First-principles data

Sr3Mg2P4 (space group #12) by HSE => computed smallest valence-to-conduction band separation at the same k-point 0.51 eV, computed band-gap energy (incl. SOC) 0.46 eV, computed lowest direct energy gap with spin–orbit effects 0.51 eV
MgZnSe2 (space group #31), Li at the Zn position by r2SCAN+rVV10 with HSE06 band edges (remark: further charges may be stable) => photoluminescence linewidth at room temperature for recombination of a conduction-band electron with the defect in charge state 0 0.38 eV
cubic TaN(100) on top of trirutile-type MgTa2O6(100) by r2SCAN+rVV10 => shortest distance across the interface 1.99 Å, interface dipole barrier -1.78 eV
Pr3BiO7 (space group Cmcm) by r²SCAN => energy separation between the two highest valence bands 0.00 eV
Ga4AsP3 (space group #215) by r²SCAN => Pugh ratio (K/G) 1.51, speed of longitudinal sound waves 5.94 km s⁻¹, transverse elastic wave velocity vt 3.52 km s⁻¹, vm 3.90 km s⁻¹, characteristic Debye temperature Θ 422 K, minimum lattice thermal conductivity κ_min 0.95 W m⁻¹ K⁻¹
FeRh4AgGa2 (space group #123) by r²SCAN => Drude plasma frequency 4.54 eV, r.m.s. Fermi speed 5.74 ×10⁵ m/s, figure of merit ρ0λ 16.4 ×10⁻¹⁶ Ω m², lowest Drude plasma frequency 4.23 eV, maximum plasma frequency 4.70 eV, ρ × λ (best axis) 15.6 ×10⁻¹⁶ Ω m²
(001)-oriented stannite Ag2CdGeSe4 surface (space group #121) by r²SCAN => surface ionization energy 5.23 eV
Mg5Sn2Si2 (space group #64) by r²SCAN => DOS at the Fermi level 0.16 per eV per atom
Ni2AsP (space group #14) by r²SCAN => computed VBM–CBM gap 0.00 eV
Hg2CdTeSe2 (space group #36) by r2SCAN + SOC (remark: The undoped crystal's own electrons and holes change the coefficient by 10 μV/K or more up to 10¹⁹ per cm³ at 300 K, up to 10²⁰ at 600 K and up to 10²⁰ at 900 K, and the second set's often at heavier doping and lower temperature too. Those values, of which some even have their sign reversed, hang on the gap, and on giving electrons and holes the same relaxation time. r2SCAN usually makes a gap too narrow. HSE06 gives these bands a gap of 0.29 eV) => a-axis electrical conductivity per relaxation time σ/τ of the undoped material at room temperature 0.40 ×10¹⁸ per Ω m s, a-axis electrical conductivity per relaxation time σ/τ of the undoped material at 600 K 1.1 ×10¹⁸ per Ω m s, a-axis electrical conductivity per relaxation time σ/τ of the undoped material at 900 K 2.1 ×10¹⁸ per Ω m s, ratio of b-axis electrical conductivity to relaxation time at room temperature without doping 0.46 ×10¹⁸ per Ω m s, ratio of b-axis electrical conductivity to relaxation time at 600 K without doping 1.3 ×10¹⁸ per Ω m s, ratio of b-axis electrical conductivity to relaxation time at 900 K without doping 2.3 ×10¹⁸ per Ω m s
TmHO (space group P21/c) by r²SCAN => volumetric mass density 7.90 g/cc, energy relative to competing phases 44 meV per atom
AgSbF6 (space group #206), S at the F position by r2SCAN with HSE06 band edges (remark: further charges may be stable) => ε(0/-1) − Ev 2.27 eV, Ec − ε(0/-1) 1.47 eV
Cs3TlCl6 (space group #14) by r2SCAN+rVV10 => formation energy per atom -1.82 eV per atom
CrVO4-type TiPO4 (space group #63), 600 K by r2SCAN+U => frequency below which phonons contribute 50% of κL in 100 nm grains 124 cm^-1, frequency below which phonons contribute 90% of κL in 100 nm grains 293 cm^-1
Cu2InGaTe4 (space group #25) by optB88-vdW+U (remark: doubtful: it includes the strain energy of another functional's geometry) => energy relative to the ordered I-42m structure 2.585 meV per atom
TiGe (space group #62) by r²SCAN => shear modulus μ 78.0 GPa, Young's modulus of elasticity 197 GPa, ν 0.26, volumetric mass density 6.28 g/cc, bulk modulus B 136 GPa, universal elastic anisotropy (AU) 0.50; vs observed: TiGe (orthorhombic, Pmm2): density = 5.86 g/cm³